{"compound": "CoPt2Ni9 intermetallic", "space_group": "P4/mmm, no. 123", "method": "r2SCAN", "cell volume (Z = 1) [Å³]": 137.8}
{"compound": "Ge5Si3", "space_group": "Cm, no. 8", "method": "LDA", "cell volume (16 atoms) [Å³]": 342.8}
{"compound": "MoNi intermetallic", "space_group": "P21/m, no. 11", "method": "HSE06", "cell volume (4 atoms) [Å³]": 50.88}
{"compound": "Sc3Si4Bi3", "space_group": "P2/m, no. 10", "method": "r2SCAN+rVV10", "cell volume (Z = 8) [Å³]": 1825}
{"compound": "Mg3Zn3Se5Te", "space_group": "P3m1, no. 156", "method": "PBEsol", "cell volume (12 atoms) [Å³]": 302.9}
{"compound": "BiSeCl", "space_group": "P21/m, no. 11", "method": "HSE06+D3(BJ)", "cell volume [Å³]": 170.9, "number of atoms in the cell": 6, "volume per atom [Å³]": 28.48}
{"compound": "rubidium lithium titanium fluoride RbLiTiF6", "space_group": "P312, no. 149", "method": "PET-MAD-S 1.6 (machine-learned potential)", "cell volume [Å³]": 142.3, "number of atoms in the cell": 9, "volume per atom [Å³]": 15.82}
{"compound": "Zr4TiMg5 intermetallic", "space_group": "P4/mmm, no. 123", "method": "SevenNet-0 (machine-learned potential)", "cell volume [Å³]": 214.8, "number of formula units Z": 1}
{"compound": "Pb6O(BO3)3Br", "space_group": "Pbcm, no. 57", "method": "r2SCAN+rVV10", "cell volume [Å³]": 1335, "number of atoms in the cell": 80}
{"compound": "AgVO2(IO3)2", "space_group": "Pccn, no. 56", "method": "RPBE", "remark": "it relaxed far from the starting structure", "cell volume [Å³]": 3711, "number of formula units Z": 16, "volume per atom [Å³]": 19.33}
{"compound": "InGaAl4Sb2As4", "space_group": "Cm", "method": "PBEsol", "cell volume [Å³]": 618.1, "number of formula units Z": 2, "volume per atom [Å³]": 25.75}
{"compound": "scandium zirconium cobalt silicide ScZrCoSi2", "space_group": "C2/m, no. 12", "method": "r2SCAN", "cell volume (Z = 4) [Å³]": 318.0, "volume per atom [Å³]": 15.90}
{"compound": "Ta2MoCoIr2Si3", "space_group": "Amm2, no. 38", "method": "PBEsol", "cell volume (Z = 2) [Å³]": 250.7, "volume per atom [Å³]": 13.93}
{"compound": "vanadium molybdenum oxide V2Mo2O11", "space_group": "P21/m, no. 11", "method": "r2SCAN+U", "cell volume [Å³]": 395.1, "number of atoms in the cell": 30, "volume per atom [Å³]": 13.17}
{"compound": "RuAl7", "space_group": "P4/mmm", "method": "r2SCAN", "cell volume (8 atoms) [Å³]": 120.2}
{"compound": "SnSiO4", "space_group": "C2", "method": "r2SCAN", "cell volume [Å³]": 423.6, "number of formula units Z": 4, "volume per atom [Å³]": 17.65}